Computed values

Task: estimate the r²SCAN+U+rVV10 result for HgCu2RbCl6 in P-1.
Answer: field gradient Vzz (Rb) -1.88 ×10²¹ V/m², field gradient's asymmetry (Rb) 0.57, quadrupole coupling size (Rb) 6.07 MHz and highest NQR line (Rb) 3.19 MHz

Task: estimate the PBEsol result for Nb2CaO6 in P4/mmm (remark: doubtful).
Answer: mean electron effective mass 0.39 m_e

Task: estimate the r2SCAN result for Lu2LaN3 in P-3m1.
Answer: volume 14.9 Å³/atom

Q: What does r²SCAN+rVV10 with HSE06 band edges give for antisite Ta on the Cu sublattice in TaCu2AgSe4 in P-42m (in the growth regime where the defect forms most readily)?
A: The formation energy with Fermi level in mid gap is 3.42 eV.